* PtSi (P213): SevenNet-0 (machine-learned potential) volume of the conventional unit cell (8 atoms) 121.1 Å³
* La2AgPb (Fm-3m, cubic): DFT (PBEsol) volume of the conventional unit cell 461.0 Å³, number of atoms in the cell 16